| Formula | Space group | Theory | Remark | Magnetic moment [μB per formula unit] |
|---|---|---|---|---|
| Mn2FeGe | F-43m | r²SCAN | - | 0.00 |
| cubic LuNaGe | F$\bar{4}$3m, no. 216 | r²SCAN | - | 0.00 |
| H4NiO2F2 | C2/m | MS-PBEl | another spin order may be lower | 2.00 |
| Tb5Al4C6H2 | R-3m | r²SCAN | 4f moments left out | 0.00 |
| trigonal TiSe$_2$ | P$\bar{3}$1m, no. 162 | r2SCAN+rVV10 | - | 0.00 |
| orthorhombic SnNb$_2$Ti$_3$ | Cmmm, no. 65 | r²SCAN | - | 0.00 |
| monoclinic OsSb$_2$O$_7$ | Pc, no. 7 | r2SCAN+rVV10 | - | 0.00 |
| orthorhombic NiCo | Pmma, no. 51 | GGA-PBEsol | - | 2.4 |
| hexagonal V$_6$ScGe$_4$Si$_2$ | P6/mmm, no. 191 | r²SCAN | - | 0.00 |
| Cs2NaFeClF5 | I4mm | optB88-vdW | another spin order may be lower | 5.0 |
| TmPdGa2 | Cmcm | GGA-PBE | 4f moments left out | 0.00 |
| Sm2(CN2)3 | C2/m | r²SCAN | 4f moments left out | 0.00 |
| cubic Ga$_5$Bi$_3$O$_{12}$ | Ia$\bar{3}$d, no. 230 | HSE | - | 0.00 |
| MoFe7 | P-6m2 | GGA-PBEsol | doubtful; another spin order may be lower | 0.84 |
| trigonal HfTeSe | P3m1, no. 156 | optB86b-vdW | - | 0.00 |
| NaBr·H2O | Pmma | r2SCAN+rVV10 | - | 0.00 |
| tetragonal SnPt$_2$Hf$_2$Ge | I$\bar{4}$2d, no. 122 | r2SCAN+rVV10 | - | 0.00 |
| rhombohedral BeBa$_3$O$_4$ | R$\bar{3}$c, no. 167 | SCAN | - | 0.00 |
| Sr2MnHfO6 | P4/mmm | r2SCAN+U | - | 0.00 |
| ScHfAsTe2 | R3m | r2SCAN+rVV10 | - | 0.00 |
| monoclinic CrBi$_{11}$F$_{36}$ | C2, no. 5 | r2SCAN0 | the magnetic order is undecided | 3.00 |
| K2NiF6 | R-3m | r²SCAN | - | 0.00 |
| orthorhombic CrBa$_3$O$_6$ | Cmc2$_1$, no. 36 | r²SCAN | - | 0.00 |
| monoclinic Ir$_4$Rh$_3$Fe | C2/m, no. 12 | r²SCAN | - | 0.00 |
| Hf2TiZn6 | P6/mmm | r²SCAN | - | 0.00 |
| tetragonal Zn$_3$PdSc$_4$ | P4/mmm, no. 123 | r²SCAN | - | 0.00 |
| trigonal Eu$_2$SrCl$_6$ | P$\bar{3}$, no. 147 | r²SCAN | - | 14.00 |
| CsCl-type PdLu | - | r²SCAN | - | 0.00 |
| orthorhombic MnK$_2$Se$_2$ | Ibam, no. 72 | GGA-PBE | - | 0.00 |
| monoclinic SnTiF$_8$ | C2, no. 5 | r2SCAN+rVV10 | - | 0.00 |
| tetragonal PbBaF$_4$ | P4/mmm, no. 123 | r²SCAN | - | 0.00 |
| RaSn12Te13 | R-3 | r2SCAN+rVV10 | - | 0.00 |